{"formula": "BaGaHSn", "sg": "P3m1", "case": "gallium self-interstitial", "xc": "r2SCAN with HSE06 band edges", "remark": "further charges may be stable", "unpaired-electron count n_unp at a net charge of +3": 0.00, "unpaired-electron count n_unp at a net charge of +2": 1, "unpaired-electron count n_unp at a net charge of +1": 0.00}